First-principles data

Calculations on trilithium niobate (space group P4122, tetragonal) with G0W0 with the Bethe-Salpeter equation (from r2SCAN) (remark: estimated for the indirect exciton, with the direct one at 5.02 eV) yield a computed E_g^opt (G0W0+BSE) of 4.90 eV.
Calculations on RbCaCl3 (space group R-3c) with G0W0 with the Bethe-Salpeter equation (from r2SCAN) yield a computed E_g^opt (G0W0+BSE) of 7.63 eV, an energy of the lowest-lying direct excitonic state at the G₀W₀+BSE level of 7.64 eV and a computed E_b of the optical-gap exciton of 1.00 eV.